Computed values

Task: estimate the DD-RSH-CAM result for Al_Si in alpha-silicon nitride (site 6c at 0.09 0.83 0.29) (remark: further charges may be stable).
Answer: ZPL energy for electron capture by the 0 charge state 5.83 eV, lattice reorganization energy λ (e⁻ capture, initial q = 0) 1.01 eV, mean phonon energy E_ph for capture of an electron by the 0 charge state 89 meV, lower-bound estimate of the Huang–Rhys parameter S for electron trapping in charge state 0 11.4, classical barrier for nonradiative electron capture in the 0 charge state 5.78 eV and peak photon energy emitted if electron capture by the 0 charge state is radiative 4.83 eV

Q: What does r2SCAN+U give for V(BF4)2 (space group C2/c, #15)?
A: The electron density-of-states effective mass is 8.2 mₑ, the N_c at 300 K is 5.9e+20 cm⁻³, the energy separation to the next conduction band of the same spin is 0.00 eV, the opposite-spin CB edge relative to the overall CB minimum is 0.94 eV, the m_dh* is 45 mₑ and the N_v at 300 K is 7.6e+21 cm⁻³.

Q: What does r2SCAN+rVV10 give for α-tin telluride?
A: The Sn 5s electron count per atom (filled states) is 1.9, the Sn 5s-band center vs. VBM (occupied states) is -6.61 eV, the Sn 5p electron count per atom (filled states) is 2.0, the Te 5s electron count per atom (filled states) is 1.8, the Te 5s-band center vs. VBM (occupied states) is -11.77 eV and the Te 5p electron count per atom (filled states) is 4.3.

Q: What does PBEsol give for the Cs2Te3 (110) surface (space group Cmc21, #36) (6.9 Å film)?
A: The surface ionisation energy is 4.09 eV.

Task: estimate the r2SCAN + SOC result for electrons in Cu(C4H4N2)(SCN) (space group P21) (remark: The undoped crystal's own electrons and holes change the coefficient by 10 μV/K or more up to 10¹⁸ per cm³ at 900 K, and the second set's often at heavier doping and lower temperature too. Those values hang on the gap, and on giving electrons and holes the same relaxation time. r2SCAN usually makes a gap too narrow. HSE06 gives these bands a gap of 2.49 eV; The electrons are so heavy that they may hop rather than move in bands, which the calculation assumes).
Answer: S (300 K, doping 1e+18 cm⁻³) -755 μV/K, S (300 K, doping 1e+19 cm⁻³) -557 μV/K, S (300 K, doping 1e+20 cm⁻³) -359 μV/K and S (300 K, doping 1e+21 cm⁻³) -169 μV/K

Q: What does r2SCAN + SOC give for p-type transport in brownmillerite-type Sr2In2O5?
A: The maximum PF/τ at 300 K is 7.6 ×10¹⁰ W/(m K² s), the maximum PF/τ at 600 K is 14 ×10¹⁰ W/(m K² s) and the maximum PF/τ at 900 K is 20 ×10¹⁰ W/(m K² s).

Task: estimate the r2SCAN+U shifted to the HSE06 gap result for La3Fe2Cr2CmO12 (space group Pmm2, #25).
Answer: n_∞ 2.24, electronic dielectric constant 5.03, index of refraction at 589 nm 2.31, zero-frequency electronic birefringence Δn(0) 0.049, Δn(589 nm) 0.052 and reciprocal dispersive power 24

Q: What does r²SCAN give for Sc2InN3 (space group P21/m)?
A: The elastic-constant Debye temperature T_D is 688.5 K.

Q: What does HSE06+BSE give for rocksalt calcium oxide (at 12 GPa)?
A: The RI at 589 nm (incl. excitons) is 2.044.
When CaO (cubic, Fm-3m) at ambient pressure is measured, the refractive index is 1.838 (at 589 nm, 298 K).

Q: What does r²SCAN give for BiCuZrS4 (space group Imma)?
A: The E(VB) − E(VB−1) is 0.00 eV.

Task: estimate the r²SCAN result for the IrSb2 (010) surface (space group P21/c, #14) (Sb termination above Ir, from the bulk band edges).
Answer: CBM depth below vacuum 4.49 eV

Task: estimate the r2SCAN+rVV10 result for TiSnS4 (space group P3m1, #156).
Answer: atomic volume 21.5 Å^3/atom

Task: estimate the HSE06 + SOC result for p-type transport in β-Ca3Al2N4.
Answer: S (900 K, doping 1e+18 cm⁻³) 734 μV/K, S (900 K, doping 1e+19 cm⁻³) 536 μV/K, S (900 K, doping 1e+20 cm⁻³) 341 μV/K and S (900 K, doping 1e+21 cm⁻³) 164 μV/K

Q: What does r2SCAN+rVV10 give for the Ag2Al2Te3Se (110) surface (space group C2, #5) (Ag termination above Te, from the bulk band edges)?
A: The surface ionisation energy is 5.38 eV.

Q: What does r²SCAN give for ditantalum silicide (space group Pnma, #62)?
A: The lightness in the CIE L*a*b* color space is 78, the a* coordinate in CIELAB color space is -1, the b* coordinate in CIELAB colour space is 3 and the chroma in the CIE L*a*b* colour space is 4.

Q: What does r²SCAN give for Y4RuAl (space group C2/c, #15)?
A: The ε′(633 nm) is -1.0 and the absorptive part ε_2 of the complex permittivity for 633 nm light is 14.

Task: estimate the r2SCAN+U result for tephroite (manganese orthosilicate).
Answer: percent change in lattice parameter a per 1% change in volume 0.49, percent change in lattice parameter b per 1% change in volume 0.28 and percentage change in lattice constant c for a volume change of 1% 0.22

Task: estimate the r²SCAN result for Mn4C (space group Pm-3m).
Answer: G-modulus 94 GPa and Young modulus 216 GPa

Q: What does r²SCAN give for CaPt3Si (space group I4mm, #107)?
A: The N(E_F) with SOC is 0.22 per eV per atom and the cohesive energy with SOC is 5.41 eV/atom.

Task: estimate the PBEsol result for RhSnS (space group P21/c, #14).
Answer: computed E_g 0.25 eV

Q: What does r²SCAN give for Na2Cd(SO4)2·2H2O (space group P21/c, #14)?
A: The conduction-band effective mass is 0.58 mₑ.

Task: estimate the r²SCAN result for Mn7Ru6 (space group C2, #5).
Answer: average atomic basin volume of manganese from Bader analysis 10.6 Å³ and average atomic basin volume of ruthenium from Bader analysis 16.3 Å³

Task: estimate the r²SCAN result for Sr4O(SeO3)Se2 (space group Pm, #6).
Answer: maximum thickness-shear-mode (TSM) coupling coefficient k² 11.5 %, maximum e_31,f of a clamped film 1.18 C/m² and max. energy harvesting FoM 12.4 GPa

Q: What does r²SCAN give for Ag9Al2Sn (space group P4/mmm, #123)?
A: The bulk modulus B_0 is 99 GPa.